{"formula": "amorphous Si3N4", "case": "In on Si's site, mean over sites, Fermi level at the valence band's top, against tetragonal In and Si", "xc": "DFT-r2SCAN", "remark": "the same calculation in HSE06 failed its lab check in oxides; a learned potential made the glass", "formation energy of the 0 charge state [eV]": 4.56, "formation energy of the -1 charge state [eV]": 4.87, "formation energy of the -2 charge state [eV]": 7.52, "formation energy of the -3 charge state [eV]": 10.32}
{"formula": "Y3Pd7Si4", "sg": "No. 12", "xc": "DFT-r2SCAN", "worst-axis ρ0λ [×10⁻¹⁶ Ω m²]": 35.5}
{"formula": "Zr2MnB4", "sg": "No. 71", "xc": "WC", "remark": "doubtful: it includes the strain energy of another functional's geometry", "formation energy [eV per atom]": -0.5}
{"formula": "SrCaSi(001)/strontium carbonate (100) interface", "xc": "r2SCAN+rVV10", "ideal work of separation [J/m²]": 1.16, "shortest nearest-neighbour distance across the interface [Å]": 2.35, "interface dipole Δ [eV]": 0.22}